First-principles data

r2SCAN gives Rb$_8$Au$_2$HgO [P$\bar{1}$] a cell volume V of 562.1 Å³ and a number of atoms in the cell of 12.
PET-OMat-S (machine-learned potential) gives Ru$_4$C$_3$Si [R3] a unit cell volume (hexagonal axes) of 286.5 Å³ and a number of formula units Z of 3.
r²SCAN+U predicts that BaDy2NiO5 [Immm] has a cell volume V of 245.7 Å³ and a number of atoms in the cell of 18.
r²SCAN-L gives ordered In$_{0.5}$Ga$_{0.5}$N [P3m1] a cell volume V of 54.46 Å³ and a number of atoms in the cell of 4.
HISS predicts that Zn$_2$SiO$_4$ [Imma] has a volume of the conventional unit cell of 268.9 Å³, a number of atoms in the cell of 28 and a volume per atom of 9.604 Å³.
GAM predicts that Pb2ZnWO6 [I4/m] has a conventional cell volume of 270.9 Å³ and a number of formula units Z of 2.
PBEsol predicts that Y$_2$Sc$_5$N$_7$ [R$\bar{3}$m] has a cell volume V (hexagonal axes) of 506.3 Å³, a number of atoms in the cell of 42 and a volume per atom of 12.06 Å³.
r2SCAN predicts that Ga$_5$N$_2$As$_2$Sb [R3m] has a cell volume V (hexagonal axes) of 571.1 Å³ and a number of atoms in the cell of 30.
r²SCAN+rVV10 gives C$_9$H$_{11}$ClCuN$_6$ [Pmn2$_1$] a unit cell volume of 576.8 Å³ and a number of atoms in the cell of 56.
r2SCAN predicts that V$_{13}$Rh$_3$ [Amm2] has a cell volume V (32 atoms) of 422.4 Å³.
r2SCAN predicts that Pd$_3$Se [Cmcm] has a unit cell volume (16 atoms) of 267.5 Å³.
BEEF-vdW gives YNiAl$_2$ [Cmcm] a cell volume V (16 atoms) of 286.2 Å³.
r2SCAN predicts that MgTaCo$_2$ [Fm$\bar{3}$m] has a cell volume V of 216.3 Å³, a number of atoms in the cell of 16 and a volume per atom of 13.52 Å³.
r²SCAN+rVV10 gives TaSF3 [Immm] a cell volume V (Z = 4) of 364.8 Å³.
PET-OMat-S (machine-learned potential) predicts that Mn$_2$AuZn [P4/mmm] has a unit-cell volume of 61.31 Å³ and a number of atoms in the cell of 4.
r²SCAN+rVV10 gives Cs2Ho2HfTe6 [C2/m] a unit cell volume of 868.8 Å³ and a number of atoms in the cell of 22.